Calculated properties

We ran MACE-MPA-0 (machine-learned potential) on CaAg<sub>2</sub>TiS<sub>4</sub> [I-4] and found that its lowest q = 0 optical phonon frequency ν<sub>opt</sub> (minus sign if imaginary) is 38.35 cm⁻¹.
When TiMnRhPb [F-43m] is calculated with DFT-LDA, the lowest q = 0 optical phonon frequency ν<sub>opt</sub> (minus sign if imaginary) is 182.5 cm⁻¹.
When InAl<sub>2</sub>P<sub>2</sub>N [Imm2] is calculated with PET-OMat-S+D3(BJ) (machine-learned potential), the lowest q = 0 optical phonon frequency ν<sub>opt</sub> (minus sign if imaginary) is 120.0 cm⁻¹, the directionally averaged lattice thermal conductivity κ<sub>L</sub> at 300 K is 25.44 W/mK and the lattice thermal conductivity (κ<sub>xx</sub> + κ<sub>yy</sub> + κ<sub>zz</sub>)/3 at 300 K with one isotope per element is 25.51 W/mK.
When AuCoS<sub>2</sub> [R-3m] is calculated with hybrid DFT (HSE06), the lowest q = 0 optical phonon frequency ν<sub>opt</sub> (minus sign if imaginary) is 94.06 cm⁻¹.
When MgGeN2 [R3m] (+1% uniaxial strain along [0001], other dimensions held) is calculated with DFT (r2SCAN), the lowest q = 0 optical phonon frequency ν<sub>opt</sub> (minus sign if imaginary) is 163.0 cm⁻¹.
We ran SevenNet-l3i5 (machine-learned potential) on HfSb<sub>2</sub> [P4/nmm] and found that its lowest q = 0 optical phonon frequency ν<sub>opt</sub> (minus sign if imaginary) is 25.19 cm⁻¹.
When BaSrCa<sub>2</sub>P<sub>2</sub>O [I4mm] is calculated with hybrid DFT (HSE06), the lowest q = 0 optical phonon frequency ν<sub>opt</sub> (minus sign if imaginary) is 82.39 cm⁻¹.
When NbRuNiAl [F-43m] is calculated with SG4, the lowest q = 0 optical phonon frequency ν<sub>opt</sub> (minus sign if imaginary) is 142.9 cm⁻¹.
When CaAl<sub>2</sub>S<sub>4</sub> [R-3m] is calculated with PBEsol+D3(BJ), the lowest q = 0 optical phonon frequency ν<sub>opt</sub> (minus sign if imaginary) is 54.41 cm⁻¹.
When Cs<sub>2</sub>SeI<sub>4</sub> [I4/mmm] (at the lattice parameters of Cs<sub>2</sub>TeI<sub>4</sub>) is calculated with DFT (PBEsol), the lowest q = 0 optical phonon frequency ν<sub>opt</sub> (minus sign if imaginary) is 15.46 cm⁻¹.
Experimentally, AgAlSe2 (I-42d) has a refractive index of 2.47 (chalcopyrite). We ran r²SCAN+D3(BJ)-ATM on chalcopyrite AgAlSe2 [I-42d] and found that its lowest q = 0 optical phonon frequency ν<sub>opt</sub> (minus sign if imaginary) is 25.35 cm⁻¹, its average ε<sub>∞</sub> is 6.113 and its directionally averaged long-wavelength refractive index is 2.472.
When Pb<sub>2</sub>CN<sub>2</sub>Cl<sub>2</sub> [C2/m] is calculated with DFT (PBEsol), the lowest q = 0 optical phonon frequency ν<sub>opt</sub> (minus sign if imaginary) is 49.91 cm⁻¹.
We ran hybrid DFT (HSE06) on BaIr2Ni [R3m] and found that its lowest q = 0 optical phonon frequency ν<sub>opt</sub> (minus sign if imaginary) is 45.12 cm⁻¹.
We ran DFT (PBEsol) on Bi2Se3 [R-3c] and found that its lowest q = 0 optical phonon frequency ν<sub>opt</sub> (minus sign if imaginary) is 28.71 cm⁻¹.
We ran DFT (r2SCAN) on La<sub>2</sub>FeAlO<sub>6</sub> [I4/m] ((001) plane strained biaxially by +1.5%) (remark: not the ground state) and found that its lowest q = 0 optical phonon frequency ν<sub>opt</sub> (minus sign if imaginary) is -92.97 cm⁻¹.
When ScGa<sub>2</sub>N<sub>3</sub> [Imm2] is calculated with PET-OMAD-S (machine-learned potential), the lowest q = 0 optical phonon frequency ν<sub>opt</sub> (minus sign if imaginary) is 162.4 cm⁻¹, the directionally averaged lattice thermal conductivity κ<sub>L</sub> at 300 K is 65.63 W/mK and the lattice thermal conductivity (κ<sub>xx</sub> + κ<sub>yy</sub> + κ<sub>zz</sub>)/3 at 300 K with one isotope per element is 69.42 W/mK.
We ran DFT (r2SCAN) on SbGa2NAs2 [Imm2] and found that its lowest q = 0 optical phonon frequency ν<sub>opt</sub> (minus sign if imaginary) is -65.05 cm⁻¹.
We ran DFT (PBEsol) on Na2InYI6 [R3] (on the lattice of Na2InBiI6) and found that its lowest q = 0 optical phonon frequency ν<sub>opt</sub> (minus sign if imaginary) is 29.15 cm⁻¹.
When Zn<sub>2</sub>PCl<sub>2</sub> [C2/m] is calculated with MACE-MPA-0 (machine-learned potential), the lowest q = 0 optical phonon frequency ν<sub>opt</sub> (minus sign if imaginary) is -78.32 cm⁻¹.
When Ti<sub>3</sub>Co<sub>3</sub>Cu<sub>4</sub> [P3m1] is calculated with EAM (force field) (remark: doubtful: it relaxed to a cell whose proportions differ from the given one's by over 8%), the lowest q = 0 optical phonon frequency ν<sub>opt</sub> (minus sign if imaginary) is 33.18 cm⁻¹.
We ran DFT (r2SCAN) on AuAgCl6 [R-3] (-1% biaxial strain in the (0001) plane) and found that its lowest q = 0 optical phonon frequency ν<sub>opt</sub> (minus sign if imaginary) is 72.71 cm⁻¹.
When AgSnGaF<sub>6</sub> [P3] is calculated with r²SCAN+rVV10, the lowest q = 0 optical phonon frequency ν<sub>opt</sub> (minus sign if imaginary) is 70.13 cm⁻¹.
When SrCuGe [I41md] is calculated with HSEsol, the lowest q = 0 optical phonon frequency ν<sub>opt</sub> (minus sign if imaginary) is 88.68 cm⁻¹.
We ran PET-OMat-S (machine-learned potential) on In<sub>2</sub>Al<sub>4</sub>Sb<sub>3</sub>As<sub>3</sub> [P3m1] and found that its lowest q = 0 optical phonon frequency ν<sub>opt</sub> (minus sign if imaginary) is 24.46 cm⁻¹.
When BaAl<sub>2</sub>AuZn [I4mm] is calculated with DFT (PBEsol), the lowest q = 0 optical phonon frequency ν<sub>opt</sub> (minus sign if imaginary) is 80.95 cm⁻¹, the basal-plane resistivity due to electron-phonon scattering at 300 K is 23.27 μΩ cm, the ρ<sub>c</sub> (phonon-limited, 300 K) is 33.86 μΩ cm, the λ is 0.525 and the average distance an electron travels between collisions at 300 K is 6.048 nm.
We ran vdW-DF2 on CdInSbS [R3m] and found that its lowest q = 0 optical phonon frequency ν<sub>opt</sub> (minus sign if imaginary) is 32.87 cm⁻¹.
When SnGeSi4 [Imm2] (at 0.5 GPa) is calculated with DFT (PBEsol), the lowest q = 0 optical phonon frequency ν<sub>opt</sub> (minus sign if imaginary) is 71.00 cm⁻¹, the directionally averaged lattice thermal conductivity κ<sub>L</sub> at 300 K is 42.90 W/mK and the lattice thermal conductivity (κ<sub>xx</sub> + κ<sub>yy</sub> + κ<sub>zz</sub>)/3 at 300 K with one isotope per element is 48.05 W/mK.
When ordered PbSe<sub>0.5</sub>Te<sub>0.5</sub> [Pmm2] (+2.4% strain applied along the [010] axis) is calculated with HISS, the lowest q = 0 optical phonon frequency ν<sub>opt</sub> (minus sign if imaginary) is -61.63 cm⁻¹.
We ran DFT (r2SCAN) on rutile SnO<sub>2</sub> [P4<sub>2</sub>/mnm] and found that its lowest q = 0 optical phonon frequency ν<sub>opt</sub> (minus sign if imaginary) is 119.2 cm⁻¹.
We ran DFT (PBEsol) on ordered AgAlSeTe<sub>0.5</sub>S<sub>0.5</sub> [P1] (pressure: 2 GPa) and found that its lowest q = 0 optical phonon frequency ν<sub>opt</sub> (minus sign if imaginary) is 32.14 cm⁻¹, its average ε<sub>∞</sub> is 7.776 and its directionally averaged long-wavelength refractive index is 2.789.
When Au4Ag2ZnCd [I4/mmm] is calculated with hybrid DFT (HSE06), the lowest q = 0 optical phonon frequency ν<sub>opt</sub> (minus sign if imaginary) is 54.74 cm⁻¹.
When SrInO6I [P312] is calculated with B3LYP, the lowest q = 0 optical phonon frequency ν<sub>opt</sub> (minus sign if imaginary) is 107.3 cm⁻¹.